Computed values

compound & space group & functional & V$_{zz}$ at the Rb nucleus [×10²¹ V/m²] & η$_Q$(Rb) & magnitude of e²qQ/h at the Rb site [MHz] & highest ν$_{NQR}$(Rb) [MHz] & V$_{zz}$ at the K nucleus [×10²¹ V/m²] & η$_Q$(K) \\
\hline
RbKPdS2 & Imm2 & r²SCAN+rVV10 & 4.70 & 0.30 & 15.2 & 7.70 & 1.58 & 0.50 \\